Calculated properties

HSE06 run on trigonal Al₃DyCl₁₂ (#151), oxygen replacing chlorine, Wyckoff site 6c, atomic coordinates 0.28, 0.13, 0.38 (remark: 4f levels left out) finished: donor level (+/0) above Ev = 0.55 eV, donor level (+/0) below Ec = 5.15 eV, acceptor level (0/-) above Ev = 1.12 eV, acceptor level (0/-) below Ec = 4.58 eV
r²SCAN run on tetragonal Ir₆RhFe (#123) finished: N(EF) = 0.84 per eV per atom
r2SCAN+rVV10 run on triclinic Be₂(BO₃)(OH)·H₂O (#1) finished: nearest-neighbour bond length d(H–O) = 0.97 Å, nearest-neighbour bond length d(B–O) = 1.37 Å, nearest-neighbour bond length d(Be–O) = 1.60 Å
r2SCAN+rVV10 run on triclinic C₄H₁₂Cl₃N₄O₂Rh (#2) finished: energy separation between the two highest valence bands = 0.02 eV
r2SCAN+U shifted to the HSE06 gap run on tetragonal NpCoK₂O₆ (#139) finished: calculated absorption onset energy minus bandgap = 0.62 eV, energy at which direct absorption first reaches 10 per micrometre = 2.89 eV, optical absorption coefficient for vertical transitions at a wavelength of 589 nm = 0.00 per μm, ideal solar conversion efficiency of a 0.5 micron thick PV cell without phonon-assisted absorption = 5.5 %
PBEsol run on CaSnCd2O4 (P1) (remark: doubtful) finished: hole effective mass (harmonic mean over directions) = 1.635 m₀
HSE06 run on trigonal Mg₃Sb₂ (0001) surface (#164), outermost layer a half-occupied layer of Mg, subsurface Sb, from the bulk band edges finished: surface ionization energy = 3.79 eV; vs lab value: Mg3Sb2 (P-3m1): surface ionisation energy 3.8 eV (photoemission threshold)
r²SCAN run on hexagonal Sc₅Si₃ (#193) finished: volume = 19.6 Å³ per atom